GaPdMgBa (R3m, #160) by DFT-r2SCAN -> daylight through a 10 nm film 58 %, width of hyperbolic range 0.00 eV, mean interband ε2 from 800 to 2500 nm 27